* Cu₂Ba₃K₂Sb₂S₁₀ (C2/m), holes: r2SCAN + SOC (remark: The undoped crystal's own electrons and holes change the coefficient by 10 μV/K or more up to 10¹⁸ per cm³ at 900 K, and the second set's often at heavier doping and lower temperature too. Those values hang on the gap, and on giving electrons and holes the same relaxation time. r2SCAN usually makes a gap too narrow) Seebeck coefficient S at T = 600 K and doping concentration 1e+18 cm⁻³ 706 μV K⁻¹, Seebeck coefficient S at T = 600 K and doping concentration 1e+19 cm⁻³ 508 μV K⁻¹, Seebeck coefficient S at T = 600 K and doping concentration 1e+20 cm⁻³ 309 μV K⁻¹, Seebeck coefficient S at T = 600 K and doping concentration 1e+21 cm⁻³ 109 μV K⁻¹
* stannite Cu2CdSiTe4 (I-42m), holes: HSE06 + SOC Seebeck coefficient S at T = 600 K and doping concentration 1e+18 cm⁻³ 534 μV K⁻¹, Seebeck coefficient S at T = 600 K and doping concentration 1e+19 cm⁻³ 338 μV K⁻¹, Seebeck coefficient S at T = 600 K and doping concentration 1e+20 cm⁻³ 162 μV K⁻¹, Seebeck coefficient S at T = 600 K and doping concentration 1e+21 cm⁻³ 62 μV K⁻¹
* Ti₃Zn₂O₈ (C2/m), electrons in the conduction band: HSE06 + SOC Seebeck coefficient S at T = 600 K and doping concentration 1e+18 cm⁻³ -663 μV K⁻¹, Seebeck coefficient S at T = 600 K and doping concentration 1e+19 cm⁻³ -465 μV K⁻¹, Seebeck coefficient S at T = 600 K and doping concentration 1e+20 cm⁻³ -272 μV K⁻¹, Seebeck coefficient S at T = 600 K and doping concentration 1e+21 cm⁻³ -115 μV K⁻¹
* half-Heusler SnCoV, holes: r2SCAN + SOC (remark: The undoped crystal's own electrons and holes change the coefficient by 10 μV/K or more up to 10¹⁸ per cm³ at 600 K and up to 10¹⁹ at 900 K, and the second set's often at heavier doping and lower temperature too. Those values hang on the gap, and on giving electrons and holes the same relaxation time) Seebeck coefficient S at T = 600 K and doping concentration 1e+18 cm⁻³ 791 μV K⁻¹, Seebeck coefficient S at T = 600 K and doping concentration 1e+19 cm⁻³ 656 μV K⁻¹, Seebeck coefficient S at T = 600 K and doping concentration 1e+20 cm⁻³ 459 μV K⁻¹, Seebeck coefficient S at T = 600 K and doping concentration 1e+21 cm⁻³ 266 μV K⁻¹
* BiBO3 (P21/c), holes: r2SCAN + SOC Seebeck coefficient S at T = 600 K and doping concentration 1e+18 cm⁻³ 624 μV K⁻¹, Seebeck coefficient S at T = 600 K and doping concentration 1e+19 cm⁻³ 427 μV K⁻¹, Seebeck coefficient S at T = 600 K and doping concentration 1e+20 cm⁻³ 238 μV K⁻¹, Seebeck coefficient S at T = 600 K and doping concentration 1e+21 cm⁻³ 97 μV K⁻¹
* ScGaB₂O₆ (R-3), holes: r2SCAN + SOC Seebeck coefficient S at T = 600 K and doping concentration 1e+18 cm⁻³ 832 μV K⁻¹, Seebeck coefficient S at T = 600 K and doping concentration 1e+19 cm⁻³ 634 μV K⁻¹, Seebeck coefficient S at T = 600 K and doping concentration 1e+20 cm⁻³ 436 μV K⁻¹, Seebeck coefficient S at T = 600 K and doping concentration 1e+21 cm⁻³ 243 μV K⁻¹
* AlYSr₂S₅ (Cmc2₁), holes: r2SCAN + SOC Seebeck coefficient S at T = 600 K and doping concentration 1e+18 cm⁻³ 635 μV K⁻¹, Seebeck coefficient S at T = 600 K and doping concentration 1e+19 cm⁻³ 437 μV K⁻¹, Seebeck coefficient S at T = 600 K and doping concentration 1e+20 cm⁻³ 248 μV K⁻¹, Seebeck coefficient S at T = 600 K and doping concentration 1e+21 cm⁻³ 109 μV K⁻¹
* IrLuSi (Pnma), electrons in the conduction band: HSE06 + SOC Seebeck coefficient S at T = 600 K and doping concentration 1e+18 cm⁻³ -12 μV K⁻¹, Seebeck coefficient S at T = 600 K and doping concentration 1e+19 cm⁻³ -12 μV K⁻¹, Seebeck coefficient S at T = 600 K and doping concentration 1e+20 cm⁻³ -13 μV K⁻¹, Seebeck coefficient S at T = 600 K and doping concentration 1e+21 cm⁻³ -17 μV K⁻¹
* alpha-Hf₂O₉P₂ (C2/m), electrons in the conduction band: r2SCAN + SOC Seebeck coefficient S at T = 600 K and doping concentration 1e+18 cm⁻³ -698 μV K⁻¹, Seebeck coefficient S at T = 600 K and doping concentration 1e+19 cm⁻³ -500 μV K⁻¹, Seebeck coefficient S at T = 600 K and doping concentration 1e+20 cm⁻³ -301 μV K⁻¹, Seebeck coefficient S at T = 600 K and doping concentration 1e+21 cm⁻³ -106 μV K⁻¹
* ReO3-type AlF₃, holes: HSE06 + SOC Seebeck coefficient S at T = 600 K and doping concentration 1e+18 cm⁻³ 858 μV K⁻¹, Seebeck coefficient S at T = 600 K and doping concentration 1e+19 cm⁻³ 660 μV K⁻¹, Seebeck coefficient S at T = 600 K and doping concentration 1e+20 cm⁻³ 461 μV K⁻¹, Seebeck coefficient S at T = 600 K and doping concentration 1e+21 cm⁻³ 263 μV K⁻¹
* GeSi₃ (P-4m2), electrons in the conduction band: r2SCAN + SOC (remark: The undoped crystal's own electrons and holes change the coefficient by 10 μV/K or more up to 10¹⁸ per cm³ at 600 K and up to 10¹⁹ at 900 K, and the second set's often at heavier doping and lower temperature too. Those values hang on the gap, and on giving electrons and holes the same relaxation time. r2SCAN usually makes a gap too narrow. HSE06 gives these bands a gap of 0.89 eV) Seebeck coefficient S at T = 600 K and doping concentration 1e+18 cm⁻³ -459 μV K⁻¹, Seebeck coefficient S at T = 600 K and doping concentration 1e+19 cm⁻³ -320 μV K⁻¹, Seebeck coefficient S at T = 600 K and doping concentration 1e+20 cm⁻³ -173 μV K⁻¹, Seebeck coefficient S at T = 600 K and doping concentration 1e+21 cm⁻³ -73 μV K⁻¹
* MoAl₆Cd₄O₁₆ (I-43m), electrons in the conduction band: r2SCAN + SOC Seebeck coefficient S at T = 600 K and doping concentration 1e+18 cm⁻³ -499 μV K⁻¹, Seebeck coefficient S at T = 600 K and doping concentration 1e+19 cm⁻³ -304 μV K⁻¹, Seebeck coefficient S at T = 600 K and doping concentration 1e+20 cm⁻³ -128 μV K⁻¹
* Na2ZrSe3 (C2/m), electrons: r2SCAN + SOC Seebeck coefficient S at T = 600 K and doping concentration 1e+18 cm⁻³ -687 μV K⁻¹, Seebeck coefficient S at T = 600 K and doping concentration 1e+19 cm⁻³ -490 μV K⁻¹, Seebeck coefficient S at T = 600 K and doping concentration 1e+20 cm⁻³ -300 μV K⁻¹, Seebeck coefficient S at T = 600 K and doping concentration 1e+21 cm⁻³ -137 μV K⁻¹
* Nb₁₃CuO₃₃ (C2/m), electrons in the conduction band: HSE06 + SOC Seebeck coefficient S at T = 600 K and doping concentration 1e+18 cm⁻³ -568 μV K⁻¹, Seebeck coefficient S at T = 600 K and doping concentration 1e+19 cm⁻³ -370 μV K⁻¹, Seebeck coefficient S at T = 600 K and doping concentration 1e+20 cm⁻³ -171 μV K⁻¹, Seebeck coefficient S at T = 600 K and doping concentration 1e+21 cm⁻³ -46 μV K⁻¹
* β-PbCsBr₃, holes: HSE06 + SOC Seebeck coefficient S at T = 600 K and doping concentration 1e+18 cm⁻³ 382 μV K⁻¹, Seebeck coefficient S at T = 600 K and doping concentration 1e+19 cm⁻³ 196 μV K⁻¹, Seebeck coefficient S at T = 600 K and doping concentration 1e+20 cm⁻³ 70 μV K⁻¹
* La₄SrON₄ (I4/m), holes: r2SCAN + SOC (remark: The undoped crystal's own electrons and holes change the coefficient by 10 μV/K or more up to 10¹⁸ per cm³ at 600 K and up to 10¹⁹ at 900 K, and the second set's often at heavier doping and lower temperature too. Those values, of which some even have their sign reversed, hang on the gap, and on giving electrons and holes the same relaxation time. r2SCAN usually makes a gap too narrow. HSE06 gives these bands a gap of 1.31 eV) Seebeck coefficient S at T = 600 K and doping concentration 1e+18 cm⁻³ 669 μV K⁻¹, Seebeck coefficient S at T = 600 K and doping concentration 1e+19 cm⁻³ 526 μV K⁻¹, Seebeck coefficient S at T = 600 K and doping concentration 1e+20 cm⁻³ 329 μV K⁻¹, Seebeck coefficient S at T = 600 K and doping concentration 1e+21 cm⁻³ 142 μV K⁻¹